Computed values

tetragonal ordered Sr0.5Ca0.5CuO2 (I4/mmm) by PBEsol+DMFT → Sommerfeld coefficient γ 3.416 mJ/(mol K²)
rhombohedral Al2Co5Zr (R-3m), keeping the VCo5Al2 lattice by PBEsol+DMFT → Sommerfeld coefficient γ 110.08 mJ/(mol K²)
orthorhombic MoLiPO (Pmma), -2.4% (100) biaxial strain by PBEsol+DMFT → Sommerfeld coefficient γ 13.720 mJ/(mol K²)
rhombohedral Zn4NiY (R3m), keeping the YPdZn4 lattice by PBEsol+DMFT → Sommerfeld coefficient γ 9.396 mJ/(mol K²)
trigonal SnMo2S6 (P-3m1) by PBEsol+DMFT → Sommerfeld coefficient γ 6.336 mJ/(mol K²)
TiNiGe4 (F222) by PBEsol+DMFT → Sommerfeld coefficient γ 8.274 mJ/(mol K²)
monoclinic VHfS4 (C2/m), keeping the HfSnS4 lattice by PBEsol+DMFT → Sommerfeld coefficient γ 61.08 mJ/(mol K²)
Sc2RuIr (Cmmm) by PBEsol+DMFT → Sommerfeld coefficient γ 4.356 mJ/(mol K²)
Co3Ag2Cu2 (I4mm) by PBEsol+DMFT → Sommerfeld coefficient γ 152.18 mJ/(mol K²)
tetragonal Ni3Co4 (I4/mmm) by PBEsol+DMFT → Sommerfeld coefficient γ 135.87 mJ/(mol K²)
monoclinic Au5Pd (P2/m) by PBEsol+DMFT → Sommerfeld coefficient γ 4.374 mJ/(mol K²)
YRu3AlSn (P63/mmc) by PBEsol+DMFT → Sommerfeld coefficient γ 23.058 mJ/(mol K²)
monoclinic CoRh2Ir8 (C2/m), (0 0 1) facet, 11.6-Å-thick slab by PBEsol+DMFT → Sommerfeld coefficient γ 41.32 mJ/(mol K²)
monoclinic VNiO4 (P2/c), uniaxial strain ∥ [010]: -1.5% by PBEsol+DMFT → Sommerfeld coefficient γ 31.038 mJ/(mol K²)
V4Au2CN (P-3m1), (10-10) surface, 5.0 Å film by PBEsol+DMFT → Sommerfeld coefficient γ 55.808 mJ/(mol K²)
cubic Ru2Si (Fm-3m) by PBEsol+DMFT → Sommerfeld coefficient γ 9.513 mJ/(mol K²)
tetragonal ordered LaNiSn0.5Si0.5As (P4mm) by PBEsol+DMFT → Sommerfeld coefficient γ 6.552 mJ/(mol K²)
cubic Al4V (Im-3m) by PBEsol+DMFT → Sommerfeld coefficient γ 29.500 mJ/(mol K²)
Co2AlSi2 (P-3m1) by PBEsol+DMFT → Sommerfeld coefficient γ 3.965 mJ/(mol K²)
orthorhombic AlNi5 (Cmmm) by PBEsol+DMFT → Sommerfeld coefficient γ 43.452 mJ/(mol K²)
hexagonal NiGdAs (P6_3/mmc), keeping the LaNiAs lattice by PBEsol+DMFT → Sommerfeld coefficient γ 3.372 mJ/(mol K²)
orthorhombic CuMn3 (Pmmn) by PBEsol+DMFT → Sommerfeld coefficient γ 26.948 mJ/(mol K²)
PdRh3Ni4As2P2 (Amm2) by PBEsol+DMFT → Sommerfeld coefficient γ 11.66 mJ/(mol K²)
Co3Ni5 (Cmmm) by PBEsol+DMFT → Sommerfeld coefficient γ 173.92 mJ/(mol K²)
trigonal Al2Mn2Si (P-3m1) by PBEsol+DMFT → Sommerfeld coefficient γ 66.60 mJ/(mol K²)
LaFeSi2 (Cmcm), (001) surface, 4.0 Å film by PBEsol+DMFT → Sommerfeld coefficient γ 39.568 mJ/(mol K²)
tetragonal GaNiPtIr (P4/nmm) by PBEsol+DMFT → Sommerfeld coefficient γ 18.492 mJ/(mol K²)
ZrVNb2 (Imm2) by PBEsol+DMFT → Sommerfeld coefficient γ 34.068 mJ/(mol K²)
orthorhombic WTiSi4 (F222) by PBEsol+DMFT → Sommerfeld coefficient γ 4.578 mJ/(mol K²)
tetragonal ordered RhIn0.25Al0.75 (P4/mmm) by PBEsol+DMFT → Sommerfeld coefficient γ 1.768 mJ/(mol K²)
tetragonal Cr2LaSi2C (P4/mmm) by PBEsol+DMFT → Sommerfeld coefficient γ 18.036 mJ/(mol K²)
NbW (Cmmm) by PBEsol+DMFT → Sommerfeld coefficient γ 2.894 mJ/(mol K²)